compound; space group; theory; result
Ta2Rh2In; I4/mmm; r2SCAN; (ρλ)_c 11.63 10⁻¹⁶ Ω m²
Cd3Se2Te; P-3m1; r2SCAN+rVV10; V/N 24.4 Å³/atom